Simulation summary

According to r²SCAN, Ag<sub>2</sub>Ba<sub>3</sub>Ge<sub>3</sub> (Cmcm, No. 63) has a closest Ge–Ge contact distance of 2.42 Å, a NN Ag–Ge separation of 2.72 Å, a NN Ba–Ag separation of 3.41 Å and a NN Ba–Ge separation of 3.42 Å. According to r2SCAN+rVV10, C<sub>4</sub>H<sub>14</sub>Br<sub>4</sub>N<sub>2</sub>Pb (P-1, No. 2) has a NN N–H separation of 1.03 Å, a NN H–C separation of 1.09 Å, a NN H–Br separation of 2.29 Å and a NN Pb–Br separation of 2.99 Å. At the r²SCAN level, B<sub>2</sub>Eu<sub>3</sub>O<sub>6</sub> (C2/c, No. 15) shows a NN B–O separation of 1.38 Å and a NN Eu–O separation of 2.44 Å. According to r2SCAN+U, Co<sub>2</sub>InO<sub>6</sub>Sn (R3, No. 146) has a NN Co–O separation of 1.94 Å, a NN Sn–O separation of 2.04 Å and a NN In–O separation of 2.11 Å.